{"formula": "YNi2Si2", "sg": "I4/mmm", "case": "(001) slab, no spin", "xc": "DFT (r2SCAN)", "surface energy per unit area [J m⁻²]": 1.89}
{"formula": "Cu3SiTe4", "sg": "I-42m", "case": "(112) slab", "xc": "r²SCAN+rVV10", "surface energy per unit area [J m⁻²]": 0.62}
{"formula": "Fe4AlGeO8", "sg": "P21", "case": "(100) surface", "xc": "DFT (r2SCAN)", "remark": "may be polar", "surface energy per unit area [J m⁻²]": 1.03}
{"formula": "SrPd2Zn2", "sg": "I4/mmm", "case": "(112) slab", "xc": "DFT (r2SCAN)", "surface energy per unit area [J m⁻²]": 0.90}
{"formula": "C13H10CdFNO5", "sg": "P-1", "case": "(011) slab, H termination above CH2", "xc": "r²SCAN+rVV10", "surface energy per unit area [J m⁻²]": 0.14}
{"formula": "SrSeO3", "sg": "P21/m", "case": "(100) surface, 8.4 Å film", "xc": "DFT (PBEsol)", "surface energy per unit area [J m⁻²]": 0.62}
{"formula": "Th6Mn23-type Zr6Fe23", "sg": "Fm-3m", "case": "(100) surface", "xc": "DFT (r2SCAN)", "surface energy per unit area [J m⁻²]": 2.17}
{"formula": "Pd5Zn4Al", "sg": "P4/mmm", "case": "(110) slab, 8.8 Å film", "xc": "PET-OMat-S (machine-learned potential)", "surface energy per unit area [J m⁻²]": 1.04}
{"formula": "CdZn4O5", "sg": "Cc", "case": "(50-2) slab", "xc": "DFT (r2SCAN)", "surface energy per unit area [J m⁻²]": 1.10}
{"formula": "KFeSe2", "sg": "C2/c", "case": "(110) slab", "xc": "r²SCAN+rVV10", "surface energy per unit area [J m⁻²]": 0.44}
{"formula": "SrAgAl6", "sg": "P4/mmm", "case": "(001) slab, a half-occupied layer of Sr termination above Al", "xc": "DFT (r2SCAN)", "surface energy per unit area [J m⁻²]": 1.05}
{"formula": "Mg5ZnGa4", "sg": "P4/mmm", "case": "(110) slab, 9.3 Å film", "xc": "hybrid DFT (HSE06)", "remark": "doubtful: it includes the strain energy of another functional's geometry", "surface energy per unit area [J m⁻²]": 0.63}
{"formula": "Mg2Au", "sg": "Pnma", "case": "(100) surface, ending in Mg over Mg and Au", "xc": "DFT (r2SCAN)", "surface energy per unit area [J m⁻²]": 0.94}
{"formula": "Mn3Co3Ga2", "sg": "P-4m2", "case": "(100) slab", "xc": "DFT (r2SCAN)", "surface energy per unit area [J m⁻²]": 2.02}
{"formula": "Th3BiSb3", "sg": "R3c", "case": "(31-42) slab", "xc": "r²SCAN+rVV10", "surface energy per unit area [J m⁻²]": 1.14}
{"formula": "Sc4C3", "sg": "I-43d", "case": "(332) surface", "xc": "r²SCAN+rVV10", "remark": "may be polar", "surface energy per unit area [J m⁻²]": 2.31}
{"formula": "TlNbI3Br3", "sg": "R3", "case": "(10-14) slab", "xc": "r²SCAN+rVV10", "surface energy per unit area [J m⁻²]": 0.15}
{"formula": "Sc2Hf2N3", "sg": "C2/m", "case": "(001) slab, 10.8 Å film", "xc": "DFT (PBEsol)", "surface energy per unit area [J m⁻²]": 1.82}
{"formula": "W5N6", "sg": "P63/mcm", "case": "(21-30) surface", "xc": "DFT (r2SCAN)", "surface energy per unit area [J m⁻²]": 2.98}
{"formula": "W3B2", "sg": "P4/mbm", "case": "(100) slab, W termination above B", "xc": "DFT (r2SCAN)", "surface energy per unit area [J m⁻²]": 3.29}
{"formula": "Ti3VCo4", "sg": "P4/mmm", "case": "(110) surface, 8.3 Å film", "xc": "DFT (r2SCAN)", "remark": "doubtful", "surface energy per unit area [J m⁻²]": 2.37}
{"formula": "CoNiAs", "sg": "F-43m", "case": "(110) surface, 5.7 Å film", "xc": "hybrid DFT (HSE06)", "remark": "doubtful: it includes the strain energy of another functional's geometry", "surface energy per unit area [J m⁻²]": 1.38}
{"formula": "PtWO4", "sg": "Pnma", "case": "(101) slab", "xc": "r²SCAN+U", "surface energy per unit area [J m⁻²]": 0.40}
{"formula": "AlN", "sg": "F-43m", "case": "(331) surface", "xc": "r²SCAN+rVV10", "remark": "may be polar", "surface energy per unit area [J m⁻²]": 3.50}
{"formula": "TiP2S6", "sg": "Fdd2", "case": "(010) slab", "xc": "DFT (r2SCAN)", "surface energy per unit area [J m⁻²]": 0.17}
{"formula": "Mg3Te2Se", "sg": "Cc", "case": "(33-1) slab", "xc": "DFT (r2SCAN)", "surface energy per unit area [J m⁻²]": 0.42}
{"formula": "SrMg5Bi4", "sg": "P-3m1", "case": "(0001) surface", "xc": "r²SCAN+rVV10", "surface energy per unit area [J m⁻²]": 0.41}
{"formula": "Ti3Zn2O", "sg": "P4_132", "case": "(100) slab, Ti termination above Zn", "xc": "DFT (r2SCAN)", "surface energy per unit area [J m⁻²]": 2.04}
{"formula": "PbMg3Zn12Te16", "sg": "I-4m2", "case": "(001) slab", "xc": "DFT (r2SCAN)", "surface energy per unit area [J m⁻²]": 0.38}
{"formula": "CaFeSbO5", "sg": "C2/c", "case": "(11-2) slab", "xc": "r²SCAN+U", "remark": "may be polar", "surface energy per unit area [J m⁻²]": 1.26}
{"formula": "LaY2Ni4Zn2", "sg": "C2/m", "case": "(010) slab, LaY2Ni4Zn2 termination above LaY2Ni4Zn2", "xc": "DFT (r2SCAN)", "surface energy per unit area [J m⁻²]": 1.43}
{"formula": "ZrTiO4", "sg": "P-42_1m", "case": "(100) slab, 11.8 Å film", "xc": "MACE-MPA-0 (machine-learned potential)", "surface energy per unit area [J m⁻²]": 0.73}